Calculated properties

Cr₅Ti (Cmmm) by DFT (r2SCAN) → magnetic moment per atom 0.29 μB/atom